Computed values

La4AuIn [P4/mmm] was studied in DFT-PBEsol, where its magnetic moment equals 0.00 μB per formula unit.
Within r2SCAN+U, Cr2O3 [R-3c] is found to have a magnetic moment of 0.00 μB per formula unit.
Within rev-vdW-DF2, BaSrI2F2 [P4mm] is found to have a magnetic moment of 0.00 μB per formula unit.
Within DFT-PBEsol, La24Ga7SbO48 [Cm] is found to have a magnetic moment of 0.00 μB per formula unit.
Within DFT-r2SCAN, UN2 [Fm-3m] is found to have a magnetic moment of 0.00 μB per formula unit.
Within DFT-PBEsol, Sr2FeBiO6 [Fm-3m] (remark: not the ground state) is found to have a magnetic moment of 2.92 μB per formula unit.
Within DFT-r2SCAN, Sr3WO6 [Fm-3m] is found to have a magnetic moment of 0.00 μB per formula unit.
Within PBEsol+SOC, NbCo2Sn [Fm-3m] is found to have a magnetic moment of 1.74 μB per formula unit.
Within r2SCAN+rVV10, Cs2RbInCl6 [R3] is found to have a magnetic moment of 0.00 μB per formula unit.
Within optB86b-vdW, TlAgS [P21/m] is found to have a magnetic moment of 0.00 μB per formula unit.
Sc2Rh3Zn [P-3m1] was studied in DFT-r2SCAN, where its magnetic moment equals 0.00 μB per formula unit.
Y2Pt2In [P4/mbm] was studied in DFT-r2SCAN, where its magnetic moment equals 0.00 μB per formula unit.